| Formula | Space group | Theory | Result |
|---|---|---|---|
| rhombohedral Zr3PtB3 | R-3m, #166 | r²SCAN | unit cell volume (hexagonal axes) 593.0 Å³; number of formula units Z 6 |
| B20 CoSi | P213 | PBE | unit cell volume 86.97 Å³; number of atoms in the cell 8 |